First-principles data

MACE-MPA-0 (machine-learned potential) run on RbPbBr3 [R-3c] finished: unit cell volume (hexagonal axes) = 1230 Å³, number of formula units Z = 6
r2SCAN-L run on PdAgZn [I4mm, #107] finished: conventional cell volume = 93.44 Å³, number of atoms in the cell = 6
r²SCAN run on CsTi₂W₈Si₂₀N₄₀ [Pm, #6] finished: unit cell volume = 947.9 Å³, number of atoms in the cell = 71
rigid-ion Morse (force field) run on Sr₃TiO₅ [I4/mcm, #140] finished: conventional cell volume (36 atoms) = 565.6 Å³
r2SCAN+U run on LiFe2F6 [P42nm] finished: unit cell volume = 202.1 Å³, number of formula units Z = 2, volume per atom = 11.23 Å³
SCAN run on La₃As₂Sb [P-3m1, #164] finished: cell volume V (Z = 1) = 187.7 Å³, volume per atom = 31.28 Å³
r²SCAN run on KAg₃F₄ [Pm-3n, #223] finished: cell volume V (Z = 2) = 272.8 Å³
rev-vdW-DF2 run on 2H graphite (carbon) finished: cell volume V = 34.63 Å³, number of atoms in the cell = 4